Computed values

* LuO [Fm$\bar{3}$m]: r2SCAN meta-GGA total spin moment 0.00 μB per formula unit
* La$_2$CeNiPt$_2$Sn$_3$ [Amm2]: r2SCAN meta-GGA total spin moment 0.00 μB per formula unit
* Na2NiP2 [Cmcm]: r2SCAN meta-GGA total spin moment 0.00 μB per formula unit
* LiGeBS$_4$ [I$\bar{4}$]: r2SCAN+rVV10 total spin moment 0.00 μB per formula unit
* Cd$_2$MnS$_3$ [P6$_3$mc]: DFT-LDA (remark: not the ground state) total spin moment 5.00 μB per formula unit
* YFeZn$_5$ [P4/mmm]: DFT (PBEsol) (remark: not the ground state) total spin moment 0.00 μB per formula unit
* Pd$_3$Tl$_2$P [Cmcm]: r2SCAN meta-GGA total spin moment 0.00 μB per formula unit
* Fe$_5$PtCoNi$_3$ [P4mm]: PBEsol+SOC (remark: another spin order may be lower) total spin moment 16.82 μB per formula unit
* SiTe [Fm-3m]: r2SCAN+rVV10 total spin moment 0.00 μB per formula unit
* RbGdTa2O7 [P4/mmm]: PBE+U (remark: another spin order may be lower) total spin moment 7.00 μB per formula unit
* CaY$_2$CrO$_6$ [R$\bar{3}$]: DFT (PBE) (remark: another spin order may be lower) total spin moment 2.0 μB per formula unit
* Cu2SiSe4 [I-4]: r2SCAN meta-GGA total spin moment 0.00 μB per formula unit
* MgAs$_2$O$_6$ [P$\bar{3}$1m]: r2SCAN meta-GGA total spin moment 0.00 μB per formula unit
* ScSe$_2$S [Cmcm]: vdW-DF3-opt2 total spin moment 0.00 μB per formula unit
* YCoSi [P4/nmm]: DFT-LDA total spin moment 0.00 μB per formula unit
* CrSb2S4Br [C2/m]: r2SCAN meta-GGA total spin moment 0.00 μB per formula unit